First-principles data

ScNiF5 in C2/c, temperature: 300 K; r2SCAN+U; median mean free path (MFP) of heat-conducting phonons: 6.8 nm; median speed of heat-carrying phonons: 3.2 km s⁻¹; median lifetime of heat-carrying phonons: 1.9 ps